DFT results

DFT (PBEsol) run on NaTaO3 (sodium tantalum oxide) in R-3 finished: volume of the conventional unit cell (hexagonal axes) = 386.1 Å³, number of atoms in the cell = 30, volume per atom = 12.87 Å³